Calculations on Fe$_{2}$OF$_{3}$ (space group Imma) with r2SCAN+U yield an oxygen electric field gradient (V$_{zz}$) of -4.72 ×10²¹ V/m², an EFG asymmetry parameter η at the O site of 0.08, an O NQCC (absolute value) of 2.92 MHz and a highest pure quadrupole resonance frequency of oxygen of 0.874 MHz.

Calculations on Mg$_{8}$Ag$_{2}$Sn (space group Imm2) with r²SCAN yield a silver electric field gradient (V$_{zz}$) of 2.37 ×10²¹ V/m², an EFG asymmetry parameter η at the Ag site of 0.35, a tin electric field gradient (V$_{zz}$) of 3.09 ×10²¹ V/m² and an EFG asymmetry parameter η at the Sn site of 0.50.